First-principles data

Calculations on hexagonal diamond (carbon) with LDA yield a conventional cell volume (4 atoms) of 22.10 Å³.
With PBEsol, we obtain for ordered AlP0.8Sb0.2 (No. 8) a conventional cell volume (20 atoms) of 438.8 Å³.
With r²SCAN, we obtain for Al7NP6 (No. 119) a conventional cell volume of 521.8 Å³ and a number of formula units Z of 2.
Calculations on Na2Ge4O9 (No. 29) with r²SCAN yield a conventional cell volume of 733.7 Å³, a number of formula units Z of 4 and a volume per atom of 12.23 Å³.